Computed values

formula  symmetry  system  method  result
SrBiMn2O6  I4mm  -  r2SCAN+U  distance to the convex hull 18 meV/atom; density of states at the Fermi energy 0.10 per eV per atom; γ_band 2.3 mJ/(mol K²); crystallographic density D_x 7.13 g cm⁻³; formation energy with SOC -2.065 eV per atom
Ca4Cd3In  I4/mmm  -  r2SCAN  distance to the convex hull 0.0 meV/atom; cohesive energy (E_coh) 2.18 eV per atom; density of states at the Fermi energy 0.54 per eV per atom; γ_band 10.24 mJ/(mol K²); crystallographic density D_x 4.55 g cm⁻³
HfTi2WN4  Pmm2  -  PBEsol+DMFT  Sommerfeld constant 8.360 mJ/(mol K²)
CaY2Ag3In3  Amm2  -  r2SCAN  distance to the convex hull 10 meV/atom; cohesive energy (E_coh) 3.39 eV per atom; density of states at the Fermi energy 0.48 per eV per atom; γ_band 10.26 mJ/(mol K²); crystallographic density D_x 6.99 g cm⁻³
BaPtPb3  I4mm  element: Ba  a learned potential, harmonic, on a structure that the potential relaxed and DFT didn't  first phononic band gap edge ratio from a machine-learned interatomic potential (upper/lower, 1 when there is no gap) 1; zero-point energy from a machine-learned potential 15.0 meV/atom; MLIP vibrational entropy S_vib at 298 K 257.5 J/(mol K); Ba phonon band center (MLIP) 70 1/cm; 1D u_rms (Ba, 298 K, ML potential) 0.127 Å
FeRu  P4/mmm  -  r2SCAN  distance to the convex hull 48 meV/atom; cohesive energy (E_coh) 5.43 eV per atom; density of states at the Fermi energy 0.72 per eV per atom; γ_band 3.38 mJ/(mol K²); crystallographic density D_x 9.99 g cm⁻³
Cd2AgInS4  Cm  -  PBEsol  lowest optical phonon frequency at Γ (imaginary shown as negative) 30.39 1/cm; mean coefficient of linear thermal expansion at T = 300 K 2.870 10⁻⁶/K; average Grüneisen parameter at 300 K 0.324; C_P(T = 300 K) 185.36 J/(mol K); S(298.15 K) 299.60 J/(mol K)
Ta3TiCN3  Pm  -  PBEsol+DMFT  Sommerfeld constant 12.296 mJ/(mol K²)